First-principles data

* BaTa2O6 [Pbam], start: r²SCAN: derived from DFT (r2SCAN) band gap of the r2SCAN starting point for G0W0 3.47 eV